Within r2SCAN+rVV10, Na₂ZnSiTe₄ (I4̄2m) is found to have an occupied Te 5p band center relative to the valence band maximum of -2.05 eV. Within r2SCAN+rVV10, ordered Cs₀.₅K₀.₅AlCl₄ (R3̄) is found to have an occupied Cl 3p band center relative to the valence band maximum of -1.08 eV. Within r2SCAN+rVV10, Cs2TlI3 (Immm) is found to have an occupied I 5p band center relative to the valence band maximum of -0.86 eV. Pb₂CuCl₆ (P2₁/c) was studied in r2SCAN+U+rVV10, where its occupied Cl 3p band center relative to the valence band maximum equals -1.81 eV. BaGa₂Te₄ (I422) was studied in r2SCAN+rVV10, where its occupied Te 5s band center relative to the valence band maximum equals -10.33 eV, its n(Te 5p) per atom summed over filled states equals 4.5 and its occupied Te 5p band center relative to the valence band maximum equals -1.78 eV. Within r2SCAN+U+rVV10, RbAgMoCl₆ (P312) is found to have an occupied Cl 3p band center relative to the valence band maximum of -2.72 eV. RbTlS₂ (I4/mcm) was studied in r2SCAN+rVV10, where its occupied S 3p band center relative to the valence band maximum equals -1.37 eV. PbIn2ThTe4 (P2/m) was studied in r2SCAN+rVV10, where its occupied Te 5p band center relative to the valence band maximum equals -2.90 eV. Within r2SCAN+rVV10, Ca2GeTe4 (Pnma) is found to have an occupied Te 5p band center relative to the valence band maximum of -1.57 eV.